La15Mg4Al (space group P4/mmm) by r2SCAN → average Bader charge of La 0.24 e, average Bader charge of Mg -0.50 e, average Bader charge of Al -1.53 e
copper germanium sulfide (space group P31m) by r2SCAN → average Bader charge of Cu 0.56 e, average Bader charge of Ge 1.21 e, average Bader charge of S -0.78 e